crystal, functional, hole-capture barrier energy [eV], photoluminescence (PL) transition energy [eV]
mercury–sulfur defect pair in the GaN lattice, VASP (PBE+U), 0.0710, 2.42